Ag$_2$CuO$_7$P$_2$ in C2/c
functional: r2SCAN+U
largest local spin moment inside an integration sphere: 0.72 Bohr magnetons
average spin splitting in the highest 1 eV of occupied states: 0.021 eV
avg. spin splitting (CBM to CBM + 1 eV): 0.015 eV
altermagnetic stabilisation energy, min E$_{other}$ − min E$_{AM}$: -0.1 meV per magnetic atom